{"formula": "Tl2ZnCl4", "sg": "P21/m", "xc": "r²SCAN+rVV10", "field gradient Vzz (Zn) [×10²¹ V/m²]": -0.99, "field gradient's asymmetry (Zn)": 0.53, "quadrupole coupling size (Zn) [MHz]": 2.92, "highest NQR line (Zn) [MHz]": 0.836}
{"formula": "Y2PtAl8", "sg": "P4/mmm", "xc": "DFT-r2SCAN", "volume [Å³/atom]": 18.6}
{"formula": "MgYPd", "sg": "P-62m", "case": "Ag substituting for Mg, 1 in 9", "xc": "DFT-PBEsol", "density of states within about 0.4 eV of the Fermi level [states/eV per atom]": 0.719}
{"formula": "Sr2RuNbO6", "sg": "#123", "xc": "DFT-HSE06", "sizes of the largest moments within atomic spheres (Ru) [μB]": 0.67, "sizes of the largest moments within atomic spheres (O) [μB]": 0.12}
{"formula": "SrLa2ZrO6", "sg": "#146", "case": "for T = 300 K", "xc": "DFT-r2SCAN", "lattice thermal conductivity within one 100 nm grain (a) [W/(m K)]": 3.0, "lattice thermal conductivity within one 100 nm grain (b) [W/(m K)]": 3.0, "lattice thermal conductivity within one 100 nm grain (c) [W/(m K)]": 2.2}
{"formula": "ZrPt9Sb2", "sg": "#123", "xc": "DFT-r2SCAN", "reflectance (450 nm) [%]": 60, "reflectance (550 nm) [%]": 60, "reflectance (633 nm) [%]": 56, "reflectance (650 nm) [%]": 55}
{"formula": "AgSe2O5", "sg": "#15", "xc": "r²SCAN+rVV10 shifted to the HSE06 gap", "onset of direct absorption at 10 per μm [eV]": 1.86, "efficiency of an ideal solar cell 0.5 μm thick by direct absorption [%]": 22.5}
{"formula": "HfVF6", "sg": "#12", "xc": "r²SCAN+U", "calculated least direct gap [eV]": 3.24, "calculated band gap with spin-orbit coupling [eV]": 3.09}
{"formula": "Au2InAlS2Se2", "sg": "#1", "xc": "MACE-MPA-0 (machine-learned potential)", "lowest optical phonon at the zone centre (negative if imaginary) [cm⁻¹]": 40.46}
{"formula": "2H delafossite copper aluminum dioxide", "case": "Al on the Cu site", "xc": "r²SCAN with HSE06 band edges", "transition level above valence band (0/-1) [eV]": 3.09, "transition level below conduction band (0/-1) [eV]": 0.40}
{"formula": "AgZnPS2O2", "sg": "C2", "xc": "DFT-PBEsol", "static dielectric constant": 8.5}
{"formula": "manganous sulfate (MnSO4)", "sg": "#31", "xc": "r²SCAN+U", "electrons per atom (filled shells, Mn 3d)": 5.1, "band centre from the valence band top (filled shells, Mn 3d) [eV]": -1.93, "electrons per atom (filled shells, S 3p)": 1.2, "band centre from the valence band top (filled shells, S 3p) [eV]": -7.03, "electrons per atom (filled shells, O 2p)": 4.9, "band centre from the valence band top (filled shells, O 2p) [eV]": -3.81}